DFT results

crystal & symmetry & system & functional & remark & result & experimental value \\
\hline
WPtAg & P4/nmm & -1.2% biaxial strain in the (001) plane & EAM (force field) & - & lowest zone-center optical phonon frequency (negative if imaginary) 45.82 cm-1 & - \\
Ca2AgAu6 & P-3m1 & - & r²SCAN & - & L* 84; a* coordinate in CIELAB color space 2; CIE 1976 b* coordinate 13; CIE 1976 a,b chroma 13 & - \\
orthorhombic BaGeOF4 & Pbcm & N substituting for O, defect formation energy minimized over growth conditions & r²SCAN with HSE06 band edges & - & E_form (E_F at midgap) 3.01 eV & - \\
trigonal NaLiThBr6 & P-31c & - & r²SCAN+rVV10 & - & energy above the ground-state hull 21 meV atom⁻¹; cohesion energy 3.86 eV atom⁻¹; theoretical density 4.44 g cm⁻³; ΔH_f (incl. SOC) -1.861 eV atom⁻¹ & - \\
CoVO4 & Cmmm & - & r²SCAN & doubtful & mean density of states in a window of roughly ±0.2 eV centred on E_F 0.359 states/eV per atom & - \\
KCuIn2O4 & P-3m1 & - & r²SCAN+U & - & theoretical band gap 1.15 eV & - \\
orthorhombic Y3Pd3In2Sn & Amm2 & - & r²SCAN & - & DOS at the Fermi level 0.52 per eV per atom & - \\
monazite-type BiAsO4 & - & - & r²SCAN shifted to the HSE06 gap & - & refractive index for 589 nm light polarised parallel to the b-axis 2.11; refractive index approximately perpendicular to (001) at a wavelength of 589 nm 2.12; refractive index at 589 nm in a direction 3° from the a axis 2.17 & refractive index 2.2 (rooseveltite, at 589 nm) \\
orthorhombic Sr2PtGa3 & Fmmm & - & r²SCAN & - & width of the hyperbolic frequency range 0.00 eV; mean interband ε″ (800–2500 nm) 34 & - \\
ScPd2Sn2 & Pmmn & (010) surface, ending in ScPd2Sn2 over ScPd2Sn2 & r²SCAN & - & work function Φ 4.06 eV & - \\
Pm-3m Ni3Ge(111) on top of R-3m Bi2Se3(0001) & - & - & r²SCAN+rVV10 & - & shortest film–substrate distance 2.39 Å; interface dipole potential 0.335 eV & - \\
Na2SeI6 & R-3 & - & r²SCAN+rVV10 & - & shortest Se–I bond length 2.84 Å; shortest Na–I bond length 3.16 Å & - \\